Simulation summary

crystal; symmetry; theory; remark; mixing energy relative to AgHfPO5 and AgHfNbO5 in the C2/c structure [meV/atom]
Ag2Hf2NbO10P; C2; BLYP; doubtful: the cell and its end members may not have kept one structure; 11.16